Calculated properties

AuAg2Bi4 (C2/m) was studied in HSE12s, where its volume of the conventional unit cell equals 370.0 Å³ and its number of formula units Z equals 2.